Simulation summary

Calculations on Sr₂PN₃ (Cmce, no. 64) with r2SCAN yield an ε_s of 15.1.
Calculations on Li6MnV3(PO4)6 (P1) with r2SCAN+U yield a net magnetic moment μ of 0.25 μB/atom.
Calculations on BaSrCaMgSi2O8 (P3m1) with r2SCAN shifted to the HSE06 gap yield an absorption threshold for vertical transitions at α = 1 μm⁻¹ of 6.90 eV, a theoretical absorption edge offset above E_g of 0.26 eV, an absorption threshold for vertical transitions at α = 10 μm⁻¹ of 7.36 eV, a direct optical absorption coefficient α at λ = 589 nm of 0.00 per μm and an ideal solar cell efficiency for a 0.5 μm thick absorber with direct absorption only of 0.0 %.
With r2SCAN+rVV10, we obtain for a film of Fm-3m Al (100) on P4₁2₁2 TeO₂ (100) a shortest nearest-neighbour distance across the interface of 1.71 Å and an interface dipole potential step ΔV of 0.43 eV.
With r2SCAN, we obtain for La2Ni2Au (Cmmm) a net magnetic moment μ of 0.00 μB/atom.
Calculations on FePd₈ (I4/mmm, no. 139) (spins alternating (110) planes) with r2SCAN yield a net magnetic moment μ of 0.00 μB/atom.
Calculations on a neutral Cs vacancy (6-fold site) in Cs4Fe2O5 (C2/c) (44-atom cell, from the pure elements) with r2SCAN (remark: not the ground state) yield a formation energy of 2.23 eV.
Calculations on Mn2PdCuN (P4/mmm) with r2SCAN yield a magnitude of the Cu quadrupole coupling constant of 14.0 MHz, a maximum copper nuclear quadrupole resonance (NQR) frequency of 7.01 MHz, a principal EFG component V_zz at the N site of 2.74 ×10²¹ V/m², a N-site field-gradient asymmetry parameter of 0.00, a magnitude of the N quadrupole coupling constant of 1.36 MHz and a maximum nitrogen nuclear quadrupole resonance (NQR) frequency of 1.02 MHz.
Calculations on Pt₇Sn₃ (C2/m, no. 12) with r2SCAN yield an intensity reflection coefficient at 450 nm of 56 %, an intensity reflection coefficient at 550 nm of 60 %, an intensity reflection coefficient at 633 nm of 62 % and an intensity reflection coefficient at 650 nm of 62 %.
With r2SCAN+rVV10, we obtain for K₂TiS₃ (C2/c, no. 15) a specific isochoric heat capacity c_v at T = 298 K of 0.617 J/g·K.
Calculations on Fe₅Zn₃ (Cmmm, no. 65) with r2SCAN yield an E_form of 0.00 eV per atom.
Calculations on Tl₂Pb₂O₃ (P2₁/c, no. 14) (temperature: 300) with Boltzmann equation in PET-MAD, on a structure that the potential relaxed and DFT didn't yield a wave-like tunneling fraction of κ_L at 300 K from the Boltzmann transport equation with a machine learning potential of 44.35 %, a proportion of heat-carrying phonon scattering due to 4-phonon interactions at 300 K (Peierls-Boltzmann equation, machine-learning force field) of 12.6 %, a phonon mean free path at 50% cumulative lattice thermal conductivity at 300 K (BTE, machine-learning potential) of 6.1 nm, a 300 K lattice thermal conductivity (LTC) along a from the Peierls–Boltzmann equation using a machine-learned potential of 0.43 W/m-K, a b-axis lattice thermal conductivity at 300 K (machine-learned interatomic potential, phonon BTE) of 0.62 W/m-K and a c-axis phonon thermal conductivity κ_ph at T = 300 K (Boltzmann transport equation, MLFF) of 0.86 W/m-K.
With r2SCAN, we obtain for the (100) surface plane of LaZn₃Si (I4mm, no. 107) (6.2 Å film) a surface energy σ of 1.25 J/m2.
In experiments on Ga0.5In0.5Sb (alloy, F-43m), the band gap is 0.34 eV. With GW (G₀W₀@HSE06), we obtain for chalcopyrite InGaSb₂ a theoretical band gap E_g of 0.63 eV.
With r2SCAN with HSE06 band edges, we obtain for hydrogen in an interstitial position in BeZnSi₂As₄ (I-4, no. 82) (in the growth that favours it most) an energy of formation for net charge +1 with the electron chemical potential at the VBM of 1.23 eV, an energy of formation for net charge 0 with the electron chemical potential at the VBM of 2.71 eV and an energy of formation for net charge -1 with the electron chemical potential at the VBM of 2.87 eV.
With r2SCAN+rVV10, we obtain for CuAuSn₂Se₄ (Fmm2, no. 42) a Fermi-level DOS including spin-orbit effects of 0.47 per eV per atom.